At the DFT-r2SCAN level, DyIrGe in Pnma (remark: 4f levels left out) shows a theoretical SOC-corrected band gap of 0.00 eV.
At the DFT-r2SCAN level, Ac2CoSi3 in Fmmm shows a theoretical SOC-corrected band gap of 0.00 eV.